First-principles data

Rb$_7$GdFe$_6$O$_2$(PO$_4$)$_8$ (space group P$\bar{1}$) was studied in r²SCAN+U, where its magnetic polarization J equals 0.098 T.
Within optB86b-vdW, neutral interstitial Ca in BaCaCu$_2$Si$_2$ (space group P$\bar{3}$m1) (24-atom host supercell, chemical potentials taken from the elemental phases) (remark: doubtful: it includes the strain energy of another functional's geometry) is found to have a defect formation energy of 2.4 eV.
CuU3O10 (space group P-1) was studied in r²SCAN+U, where its zz component of the Cu electric-field-gradient tensor in its principal axis system equals -19.2 ×10²¹ V/m², its quadrupole asymmetry parameter for copper equals 0.13, its modulus of the copper nuclear quadrupole coupling e²Qq/h equals 102 MHz and its highest pure quadrupole resonance frequency of copper equals 51.3 MHz.
Within SevenNet-l3i5 (machine-learned potential), a S-on-As substitution (8-fold site) in CsMg$_4$As$_3$ (space group P4/mmm) (substituted fraction x = 1/12) is found to have an energy of substitution of -1.0 eV.
Li$_2$CeCoO$_4$ (space group I$\bar{4}$2m) was studied in r²SCAN+U, where its average Bader charge of Li equals 0.89 e, its average Bader charge of Ce equals 2.30 e, its average Bader charge of Co equals 1.33 e and its average Bader charge of O equals -1.35 e.
Within phonons alone in r²SCAN, at 300 K, Nb$_3$Mo$_2$Tc$_3$ (space group Pmmm) is found to have a mean free path of conduction electrons at 300 K with the r2SCAN meta-GGA of 24.8 nm.
ordered Ba$_{0.5}$Sr$_{0.5}$S (space group P4/nmm) (T/K = 600) was studied in r²SCAN+rVV10, where its heat-carrier mean free path (median) equals 21 nm, its thermal-conductivity-weighted median phonon group velocity equals 2.2 km/s and its median relaxation time of heat-carrying phonons equals 9.3 ps.
MgSnO3 (space group R3c) was studied in HISS, where its computed HISS band gap equals 5.16 eV and its computed E$_g$^dir − E$_g$ (HISS) equals 0.12 eV. In the lab, MgSnO3 (phase not stated) shows an optical gap of 3.38 eV (film, direct allowed, spray-deposited from 1:1 Mg:Sn solution, annealed at 500 C, Tauc plot).